Simulation summary

| formula | symmetry | functional | κph,a (300 K, r2SCAN BTE) [W/(m·K)] | component of the lattice thermal conductivity tensor along b at 300 K (DFT-r2SCAN, BTE) [W/(m·K)] | c-axis κ_lat at 300 K from first-principles Boltzmann transport (r²SCAN) [W/(m·K)] | thermal-conductivity-weighted median phonon mean free path at 300 K from r2SCAN BTE calculations [nm] | isotopically pure average lattice thermal conductivity at 300 K (r2SCAN, BTE) [W/(m·K)] | four-phonon contribution to the total scattering rate of heat-carrying phonons at 300 K (BTE, r2SCAN) [%] |
|---|---|---|---|---|---|---|---|---|
| Al2Mg2S5 | P-3m1, #164 | r2SCAN+rVV10 | 15.38 | 15.38 | 1.46 | 28.6 | 10.88 | 6.3 |